DFT results

Q: What does r²SCAN+rVV10 give for Cu2AlBS4 [I-4] (temperature: 100)?
A: The lattice thermal conductivity along c at 100 K by the Boltzmann equation in r2SCAN is 39.19 W/(m K).